compound  symmetry  method  result
HgSb2S4  C2/m  r²SCAN+rVV10  lowest optical vibration 32 cm⁻¹; highest vibration at Γ, with the longitudinal shift 371 cm⁻¹; total width of the hyperbolic ranges 239 cm⁻¹
RbCdVSe₄  I4̄  r²SCAN+rVV10  lowest optical vibration 23 cm⁻¹; highest vibration at Γ, with the longitudinal shift 376 cm⁻¹; frequency of Rb in step with its own copies 60 cm⁻¹
lead bromide iodide  Pnma  r²SCAN+rVV10  lowest optical vibration 19 cm⁻¹; highest vibration at Γ, with the longitudinal shift 139 cm⁻¹
Cs₃RbAgI₃  R3̄m  r²SCAN+rVV10  lowest optical vibration 30 cm⁻¹; highest vibration at Γ, with the longitudinal shift 93 cm⁻¹; frequency of Rb in step with its own copies 53 cm⁻¹
RhNbO₄  I4₁md  r²SCAN+rVV10  lowest optical vibration 113 cm⁻¹; highest vibration at Γ, with the longitudinal shift 822 cm⁻¹
CdIBr  P3m1  r²SCAN+D4  lowest optical vibration 66 cm⁻¹; highest vibration at Γ, with the longitudinal shift 164 cm⁻¹; total width of the hyperbolic ranges 68 cm⁻¹; lowest polar vibration 95 cm⁻¹
caesium lead iodide  P6₃/mmc  r²SCAN+rVV10  lowest optical vibration -15 cm⁻¹; top vibration frequency 125 cm⁻¹
BiGeSbSe4  R3m  r²SCAN+rVV10  lowest optical vibration -5 cm⁻¹; highest vibration at Γ, with the longitudinal shift 204 cm⁻¹
bismuth monobromide  C2/m  r²SCAN+rVV10  lowest optical vibration 30 cm⁻¹; top vibration frequency 157 cm⁻¹
antimony pentachloride  P6₃/mmc  r²SCAN+D4  lowest optical vibration -13 cm⁻¹; highest vibration at Γ, with the longitudinal shift 401 cm⁻¹
NaSnP  R3m  r²SCAN+rVV10  lowest optical vibration 101 cm⁻¹; highest vibration at Γ, with the longitudinal shift 327 cm⁻¹; frequency of Na in step with its own copies 131 cm⁻¹
lithium hafnium chloride  C2/m  r²SCAN+rVV10  lowest optical vibration 88 cm⁻¹; highest vibration at Γ, with the longitudinal shift 375 cm⁻¹; total width of the hyperbolic ranges 137 cm⁻¹; lowest polar vibration 115 cm⁻¹
monoclinic lithium metaborate  -  r²SCAN+rVV10  lowest optical vibration 116 cm⁻¹; highest vibration at Γ, with the longitudinal shift 1608 cm⁻¹; total width of the hyperbolic ranges 755 cm⁻¹; lowest polar vibration 356 cm⁻¹
TlPSe2S  Immm  r²SCAN+rVV10  lowest optical vibration 22 cm⁻¹; highest vibration at Γ, with the longitudinal shift 519 cm⁻¹; frequency of Tl in step with its own copies 35 cm⁻¹
CsBrCl2  R-3m  r²SCAN+rVV10  lowest optical vibration 68 cm⁻¹; highest vibration at Γ, with the longitudinal shift 312 cm⁻¹; total width of the hyperbolic ranges 120 cm⁻¹; lowest polar vibration 68 cm⁻¹
ordered W₀.₅Mo₀.₅O₃  R3  r²SCAN+rVV10  lowest optical vibration 92 cm⁻¹; highest vibration at Γ, with the longitudinal shift 1039 cm⁻¹
Cs₂KBiCl₆  R3̄  r²SCAN+rVV10  lowest optical vibration 17 cm⁻¹; top vibration frequency 271 cm⁻¹
MoO3·H2O  Cc  r²SCAN+rVV10  lowest optical vibration 121 cm⁻¹; highest vibration at Γ, with the longitudinal shift 3476 cm⁻¹
palladium diarsenide  C2/c  r²SCAN+rVV10  lowest optical vibration 81 cm⁻¹; highest vibration at Γ, with the longitudinal shift 270 cm⁻¹
vanadia  C2/c  r²SCAN+rVV10  lowest optical vibration 58 cm⁻¹; highest vibration at Γ, with the longitudinal shift 1005 cm⁻¹
Rb2PdTe2  Immm  r²SCAN+rVV10  lowest optical vibration 43 cm⁻¹; highest vibration at Γ, with the longitudinal shift 202 cm⁻¹
ZnC4O4  I-4  r²SCAN+rVV10  lowest optical vibration 119 cm⁻¹; highest vibration at Γ, with the longitudinal shift 1840 cm⁻¹; total width of the hyperbolic ranges 272 cm⁻¹; lowest polar vibration 119 cm⁻¹
KNaTiO₃  C2/c  r²SCAN+rVV10  lowest optical vibration 75 cm⁻¹; highest vibration at Γ, with the longitudinal shift 873 cm⁻¹; total width of the hyperbolic ranges 587 cm⁻¹